{"formula": "romarchite (SnO)", "case": "(Y_Sn + In_Sn) complex", "xc": "HSE", "remark": "shallow levels aren't counted", "energetically favoured charge state throughout the gap [e]": 0}